DFT results

Compound  Symmetry  Case  observed  Functional  Result
Rb2PdBr2Cl2  #65  -  -  r2SCAN+rVV10  energy above the convex hull 0.0 meV per atom; atomisation energy per atom 3.17 eV per atom; crystal density 3.63 g cm⁻³
β-AgI  -  -  shear modulus = 4.39 GPa (wurtzite, 298 K, Hill average of measured single-crystal constants, ultrasonic pulse), Young's modulus = 12 GPa (β), Poisson's ratio = 0.4 (β), C11 = 29.3 GPa (β, single crystal, 298 K, constant electric field), C12 = 21.3 GPa (β, single crystal, 298 K, constant electric field), C13 = 19.6 GPa (wurtzite, 298 K)  OFR2  isotropic shear modulus 4.72 GPa; E (polycrystalline average) 13.5 GPa; Poisson's ratio (polycrystalline average) 0.434; elastic tensor component C11 39.1 GPa; elastic tensor component C12 30.1 GPa; elastic tensor component C13 31.1 GPa
BaRh2As  #166  -  -  MACE-MPA-0 (machine-learned potential)  bulk modulus 77 GPa
CdGaSbSe  #160  (01-18) surface, Se termination above CdGaSb, from the bulk band edges  -  hybrid DFT (HSE06)  surface electron affinity 4.30 eV
21R-SiC  -  -  SiC (phase not stated): electronic permittivity = 6.7 (table mostly at 300 K)  DFT (r2SCAN)  phonon frequency ω of the mode with the highest Raman intensity 791 1/cm; percent area of the most intense Raman band 32; Raman scattering efficiency S of the strongest mode 47 ×10⁻⁹ per cm per sr; total Raman scattering efficiency 150 ×10⁻⁹ per cm per sr; average electronic permittivity ε_el 6.60
LiNiNbO4  #91  -  -  hybrid DFT (HSE06)  largest atomic magnetic moment 1.69 μB; magnetisation μ_0M 0.00 T; energy by which FM order is favored over the best competing order -2 meV per magnetic atom
SrAl2Ge2O8  #147  600 K  -  DFT (r2SCAN)  a-axis κ_ph within one 100 nm crystallite 2.2 W/(m K); lattice contribution to the thermal conductivity along b within one grain of size 100 nm 2.2 W/(m K); κ_L along c in a single 100 nm grain 1.7 W/(m K)
Ir2AgZn5  #139  -  -  WC  near-Fermi-level density of states (DOS, window half-width ≈ 0.2 eV) 0.377 states/eV per atom